DFT results

crystal  symmetry  theory  result
Ba2HfTiO6  Fm-3m  PBEsol  unit cell volume 537.9 Å³; number of formula units Z 4
BaAg6F12  R-3m  r2SCAN  unit cell volume (hexagonal axes, 57 atoms) 831.1 Å³
LiHgPO4  Pnma  PET-OMat-S (machine-learned potential)  unit cell volume 353.7 Å³; number of formula units Z 4
Sb4Te  R-3m  r2SCAN+D4  unit cell volume (hexagonal axes, 120 atoms) 3742 Å³
GaAlSb2  R3m  PBEsol  volume of the conventional unit cell (hexagonal axes) 346.1 Å³; number of formula units Z 3; volume per atom 28.84 Å³
Ta2NbW3  Cmmm  r2SCAN  volume of the unit cell (Z = 4) 402.9 Å³
tetragonal CsPbBr3  -  PBEsol  volume of the conventional unit cell (Z = 2) 392.2 Å³
MnFeCo6Ni6  P-6  SevenNet-0 (machine-learned potential)  unit cell volume 153.3 Å³; number of formula units Z 1
ZrRhSi3  Cmmm  r2SCAN  unit cell volume 325.8 Å³; number of formula units Z 4
hexagonal WN  P-6m2  MS2  unit cell volume 20.14 Å³; number of atoms in the cell 2; volume per atom 10.07 Å³
SnGe9  R3m  MACE-MPA-0 (machine-learned potential)  volume of the conventional unit cell (hexagonal axes) 734.3 Å³; number of formula units Z 3
Hf11Ge5O32  P-4  r2SCAN  unit-cell volume (48 atoms) 514.1 Å³
BaSrHf2O6  Cmmm  vdW-DF-cx  cell volume V 283.3 Å³; number of formula units Z 2; volume per atom 14.17 Å³
NaPuBr6  R-3  r2SCAN+U  conventional cell volume (hexagonal axes) 813.6 Å³; number of formula units Z 3
BaGaAlSe4  P4/nbm  r2SCAN+rVV10  cell volume 400.1 Å³; number of atoms in the cell 14
Sn2VO3  P-1  r2SCAN+U+rVV10  unit cell volume 387.6 Å³; number of formula units Z 4